Task: estimate the r2SCAN+rVV10 result for C5H10F2N2 (C2/c).
Answer: bulk modulus 12 GPa

Task: estimate the r²SCAN result for orthorhombic intermetallic Sc6PdPt5 (Cmmm, #65).
Answer: density of states at the Fermi energy including spin-orbit interaction 0.54 per eV per atom

Task: estimate the r2SCAN+rVV10 result for monoclinic CeAg3Br2Cl6 (C2/m, #12).
Answer: ω_p 1.26 eV, r.m.s. Fermi speed 1.60 ×10⁵ m/s, ρ_0λ product 53.5 ×10⁻¹⁶ Ω m², smallest intraband plasma frequency 1.04 eV, maximum plasma frequency 1.54 eV and best-axis ρλ 39.3 ×10⁻¹⁶ Ω m²

Q: What does r²SCAN give for HfRhCuSn (F-43m)?
A: The dip position in the reflection spectrum is 440 nm and the reflectivity at the bottom of the spectral dip is 40 %.

Task: estimate the r2SCAN+rVV10 result for BaSc2Sb2O (P4/mmm).
Answer: V_zz(O) -1.69 ×10²¹ V/m², asymmetry parameter of the electric field gradient at O 0.00, magnitude of the O quadrupole coupling constant 1.05 MHz and maximum oxygen nuclear quadrupole resonance (NQR) frequency 0.314 MHz

Q: What does HSE give for tetragonal AgInAt4 (I-4, #82) (ε_biax = +0.8% in the (001) plane)?
A: The theoretical smallest direct gap is 2.177 eV.

Q: What does r2SCAN+U give for rhombohedral BiFe2InO6 (bismuth iron indium oxide) (R3, #146) (at a temperature of 600 K)?
A: The cubic force at classical thermal amplitudes (% of harmonic) is 23, the percentage contribution of four-phonon processes to the scattering of heat-carrying phonons is 13 and the percentage of κ_lat carried by phonon coherences is 29.

Task: estimate the r2SCAN+rVV10 result for SnReS2Se2 (C2/m) (remark: doubtful: differences from other cells or methods may come from unequal k-meshes, smearings or other settings).
Answer: maximum spin magnetic moment on a single atom 1.829 μB